Simulation summary

Ca4P2O (I4/mmm), electrons by HSE06 + SOC => S at carrier concentration 1e+18 cm⁻³ and T = 900 K -515 μV K⁻¹, S at carrier concentration 1e+19 cm⁻³ and T = 900 K -319 μV K⁻¹, S at carrier concentration 1e+20 cm⁻³ and T = 900 K -144 μV K⁻¹
titanium tin oxide Ti₃Sn₇O₂₀ (No. 65), Sb on the Sn site (SbSn), 4l site at (0, 0.5, 0.1) by r²SCAN with HSE06 band edges => ZPL for capture of a valence-band hole (initial charge state 0) 3.10 eV, relaxation energy for hole capture in charge state 0 0.65 eV, mean phonon energy ħω for hole capture at q = 0 80 meV, lower bound on the Huang–Rhys factor S for hole capture in charge state 0 8.2, classical hole capture barrier (q = 0) 2.29 eV, vertical emission energy for radiative hole capture by the 0 state 2.45 eV